First-principles data

| formula | space group | theory | remark | result |
|---|---|---|---|---|
| Bi₂HfS₅ (bismuth hafnium sulfide) | Cmcm, orthorhombic | r²SCAN with spin–orbit coupling | - | magnitude of the valence-band spin splitting 0.00 meV; valence-band spin-splitting coefficient α 0.00 eV Å; SOC-induced conduction-band spin splitting 0.00 meV; linear spin-splitting coefficient of the conduction band 0.00 eV Å |
| W₂NbSe₂Te₄ | P3m1, trigonal | optPBE-vdW | - | mean atomic volume 26 Å³/atom |
| P4/mmm CoPt(100) on P213 RuSi(110) | - | r²SCAN+rVV10 | this method failed a lab check: work of separation | work of separation W_sep 4.30 J m⁻² |
| Zr₂Zn₃Ga₃ intermetallic | Pmmm, orthorhombic | DFT-r2SCAN | - | absorption cross section per particle volume (C_abs/V) for a small sphere immersed in water, 400 to 700 nm 9.4 μm²/μm³; absorption cross section per particle volume (C_abs/V) for a small sphere immersed in water, 700 to 1350 nm 6.9 μm²/μm³ |
| Sc₃AlB₄ (scandium aluminum boride) | Pmmm, orthorhombic | DFT-r2SCAN | - | modulus of elasticity in shear 141 GPa; elastic modulus (E) 320 GPa |
| Li₆NBr₃ | P2₁/c, monoclinic | DFT-r2SCAN | - | calculated minimum vertical gap between the valence and conduction bands 2.89 eV |
| Na₂LiPbBr₅ (sodium lithium lead bromide) | Cmc2₁, orthorhombic | r²SCAN+rVV10 | - | formation energy relative to the convex hull 60 meV per atom; atomization energy per atom 3.08 eV per atom; crystal density 4.18 g/cc; formation energy E_f calculated with spin–orbit coupling (SOC) -1.444 eV per atom |
| Mg₃Ag₄Ga intermetallic | R3̄m, rhombohedral | DFT-r2SCAN | - | 11 component of the elastic stiffness tensor in Voigt notation 135 GPa; 12 component of the elastic stiffness tensor in Voigt notation 55.2 GPa; 13 component of the elastic stiffness tensor in Voigt notation 40.4 GPa; 33 component of the elastic stiffness tensor in Voigt notation 150 GPa; 44 component of the elastic stiffness tensor in Voigt notation 22.5 GPa; 14 component of the elastic stiffness tensor in Voigt notation -19.5 GPa |